DFT results

Compound	Symmetry	Theory	Remark	Magnetic moment per formula unit [μB]
Mn2La3N3P2	I4/mmm	HISS	another spin order may be lower	4.04
La2MgIrO6	R-3	DFT (r2SCAN)	-	1.0
MnLiK2P2	Ibam	DFT (r2SCAN)	-	4.00
W4MoRe3	P-4m2	DFT (PBE)	-	0.00
Pt5MnSc4	P4/mmm	DFT (r2SCAN)	-	4.76
Zr8C7Sb2	P-3m1	DFT (r2SCAN)	-	0.00
MnW2B2	Immm	DFT (r2SCAN)	-	2.03
Pt2MnNb	P4/mmm	DFT (r2SCAN)	-	1.94